With r2SCAN, we obtain for Sc4Pd2AgIn [R-3m] a volume of the conventional unit cell (hexagonal axes, 24 atoms) of 467.5 Å³.
With r2SCAN, we obtain for CsCl-type BeCu a unit cell volume (2 atoms) of 19.08 Å³.
Calculations on HfZrC [C2/m] with r2SCAN yield a conventional cell volume (12 atoms) of 201.8 Å³.
With r2SCAN, we obtain for tetragonal LaBi₂O₄I [P4/mmm, No. 123] a volume of the unit cell (Z = 1) of 157.3 Å³.
Calculations on Co [Fm-3m] with MACE-MPA-0 (machine-learned potential) yield a unit cell volume (4 atoms) of 43.60 Å³.
With rev-vdW-DF2, we obtain for t-Na₃SbS₄ a cell volume (Z = 2) of 368.6 Å³.
With HSE06+D3, we obtain for orthorhombic CH₄N₂Se [Pmc2₁, No. 26] a unit-cell volume (Z = 4) of 384.5 Å³.
Calculations on monoclinic ScTaP₂Cl₂ [P2/m, No. 10] with rev-vdW-DF2 yield a unit cell volume (Z = 1) of 125.8 Å³ and a volume per atom of 20.97 Å³.